[r²SCAN, quasi-harmonic to first order, at constant pressure, with the electrons' part, if any] Zr5Fe24 [I-43m, no. 217]: heat capacity at constant pressure at 300 K by r2SCAN = 693 J/(mol K)
[r²SCAN, quasi-harmonic to first order, at constant pressure, with the electrons' part, if any] Rh3CdB [Pm-3m]: heat capacity at constant pressure at 300 K by r2SCAN = 114.5 J/(mol K)
[r²SCAN, quasi-harmonic to first order, at constant pressure, with the electrons' part, if any] ZnPt2O3 [I-4m2, no. 119]: heat capacity at constant pressure at 300 K by r2SCAN = 115.8 J/(mol K)
[r²SCAN, quasi-harmonic to first order, at constant pressure, with the electrons' part, if any] hexagonal tungsten disilicide (WSi2): heat capacity at constant pressure at 300 K by r2SCAN = 64.8 J/(mol K); vs measured: WSi2 (I4/mmm): heat capacity 15.35 cal/(mol K) (293 K)
[r²SCAN, quasi-harmonic to first order, at constant pressure, with the electrons' part, if any] MgAl2S4 [Imma]: heat capacity at constant pressure at 300 K by r2SCAN = 148.4 J/(mol K)
[r²SCAN, quasi-harmonic to first order, at constant pressure, with the electrons' part, if any] chalcopyrite CdSiAs2 [I-42d]: heat capacity at constant pressure at 300 K by r2SCAN = 91.2 J/(mol K)
[r²SCAN, quasi-harmonic to first order, at constant pressure, with the electrons' part, if any] B3 zinc oxide (ZnO): heat capacity at constant pressure at 300 K by r2SCAN = 40.2 J/(mol K); vs measured: ZnO (hexagonal, P63mc): heat capacity 40.2 J/(mol K) (single crystal)
[r²SCAN, quasi-harmonic to first order, at constant pressure, with the electrons' part, if any] MgHf(BO3)2 [R-3, no. 148]: heat capacity at constant pressure at 300 K by r2SCAN = 157 J/(mol K)